{"compound": "Ba4InTaO8", "space_group": "Cmmm, orthorhombic", "system": "hole-type charge carriers", "method": "r²SCAN with spin–orbit coupling", "maximum S²σ/τ at room temperature [×10¹⁰ W/(m K² s)]": 17, "maximum S²σ/τ at 600 K [×10¹⁰ W/(m K² s)]": 28, "maximum S²σ/τ at 900 K [×10¹⁰ W/(m K² s)]": 32}
{"compound": "CdBeTe2", "space_group": "I-42d, tetragonal", "system": "conduction-band electrons", "method": "r²SCAN with spin–orbit coupling", "Seebeck coefficient α for a doping density of 1e+18/cm³ at 600 K [μV/K]": -586, "Seebeck coefficient α for a doping density of 1e+19/cm³ at 600 K [μV/K]": -390, "Seebeck coefficient α for a doping density of 1e+20/cm³ at 600 K [μV/K]": -217, "Seebeck coefficient α for a doping density of 1e+21/cm³ at 600 K [μV/K]": -94}
{"compound": "MgZn3O4", "space_group": "Pmn2_1, orthorhombic", "system": "Mg/Zn site exchange, charge: 0", "method": "r2SCAN", "site-exchange energy for two neighboring atoms [eV]": 0.02}
{"compound": "NiPd2", "space_group": "Immm, orthorhombic", "method": "PBEsol", "net magnetization [Bohr magnetons per atom]": 0.5}
{"compound": "roquesite (copper indium disulfide)", "method": "HSE06", "calculated band gap E_g [eV]": 1.2, "observed": "band gap = 1.55 eV (bulk)"}
{"compound": "In substituting for Ge at the interface between GaAs and the Ge(001) substrate", "system": "1.55 x 10^14 cm^-2", "method": "r2SCAN", "site energy w.r.t. the main interface site (substitutional, bulk-like Ge) [eV]": 0.69, "ΔE (substituting for Ge in Ge atomic layer 7, with respect to the main interfacial site) [eV]": 0.70, "energy at the substitutional site in the third Ge atomic layer relative to the main interface site [eV]": 0.69, "substitutional impurity energy in the second atomic plane of germanium, referenced to the principal interface site [eV]": 0.80, "energy change on moving the impurity from the main interface site to a substitutional site in the first germanium atomic layer [eV]": 0.00}
{"compound": "TlFeMo2O8", "space_group": "Pnma, orthorhombic", "method": "r²SCAN+U", "m_e* along b [m_0]": 7.7}
{"compound": "Mg6MnVO8", "space_group": "P4/mmm, tetragonal", "method": "r²SCAN+U", "Pugh's ductility index (B/G)": 1.42, "longitudinal sound velocity [km s⁻¹]": 8.94, "shear sound velocity [km s⁻¹]": 5.39, "mean sound speed [km s⁻¹]": 5.96, "Debye temperature [K]": 834, "minimum lattice thermal conductivity κ_min [W m⁻¹ K⁻¹]": 2.4}
{"compound": "Ti5N4", "space_group": "I4/m, tetragonal", "method": "PBEsol", "enthalpy of formation [eV atom⁻¹]": -1.8}
{"compound": "ErMoO4F", "space_group": "P2_1/c, monoclinic", "system": "temperature: 600 K", "method": "r2SCAN", "lattice thermal conductivity [W m⁻¹ K⁻¹]": 1.6, "lattice thermal conductivity κ_pure of isotopically pure material [W m⁻¹ K⁻¹]": 1.6, "phonon thermal conductivity for a grain size of 100 nm [W m⁻¹ K⁻¹]": 1.4, "lattice thermal diffusivity α_L [mm²/s]": 0.56, "C_V/V [MJ/(m³ K)]": 2.79, "heat-capacity-weighted anharmonic phonon linewidth as a percentage of frequency": 6.2}
{"compound": "Tl2Ag2PuSe4", "space_group": "C2/m, monoclinic", "method": "r²SCAN+rVV10", "electron effective mass [m_0]": 5.10}
{"compound": "TaAu3Zn2", "space_group": "P4/mmm, tetragonal", "method": "r2SCAN", "average net Bader charge per Ta atom [e]": 1.20, "average net Bader charge per Au atom [e]": -0.78, "average net Bader charge per Zn atom [e]": 0.56}
{"compound": "InBO2", "space_group": "P41", "method": "r2SCAN", "C16 [GPa]": -2.7}
{"compound": "BaAuZnIn", "space_group": "R3m, rhombohedral", "method": "HSE06", "DOS near E_F (about ±0.4 eV) [states/eV per atom]": 0.567}
{"compound": "GaPSe2S2", "space_group": "P1", "method": "r²SCAN+rVV10", "Pugh's ductility index (B/G)": 1.53, "longitudinal sound velocity [km s⁻¹]": 3.73, "shear sound velocity [km s⁻¹]": 2.20, "mean sound speed [km s⁻¹]": 2.44, "Debye temperature [K]": 252, "minimum lattice thermal conductivity κ_min [W m⁻¹ K⁻¹]": 0.54}
{"compound": "CrZn16Sn15Sb16As16", "space_group": "P1", "method": "r²SCAN+rVV10", "modulus of rigidity (G) [GPa]": 30, "elastic modulus (E) [GPa]": 76}